Calculated properties

Li3FeN2 (space group I-42d) | r2SCAN | net moment: 0.00 μB/formula unit
MnFeCo (space group Fmm2) | PBE | net moment: 0.00 μB/formula unit
monoclinic Ag3PdNi (space group P2/m) | LDA (remark: doubtful) | net moment: 0.00 μB/formula unit
orthorhombic Ag3Au3In (space group Imm2) | r2SCAN | net moment: 0.00 μB/formula unit
L12 Mn3Ir | optB86b-vdW | net moment: 1.35 μB/formula unit
rhombohedral NaAl2TaN4 (space group R-3m) | r2SCAN | net moment: 0.00 μB/formula unit
monoclinic BiNpF (space group C2/m) | r2SCAN | net moment: 0.00 μB/formula unit
tetragonal KMn2Nb3O10 (space group P4/mmm) | r2SCAN (remark: another spin order may be lower) | net moment: 10.00 μB/formula unit
cubic HgIn4Te3 (space group P-43m) | r2SCAN+rVV10 | net moment: 0.00 μB/formula unit
La2W2O9 (space group P-1) | r2SCAN+rVV10 | net moment: 0.00 μB/formula unit
Ba4SrFe5O15 (space group P4/mmm) | r2SCAN+U | net moment: 20.0 μB/formula unit
orthorhombic CuTeCl (space group Cmcm) | r2SCAN | net moment: 0.00 μB/formula unit